DFT results

| compound | symmetry | functional | computed VBM–CBM gap [eV] |
|---|---|---|---|
| Cd₅Hg₃Se₄Te₄ | No. 160 | DFT (r2SCAN) | 0.00 |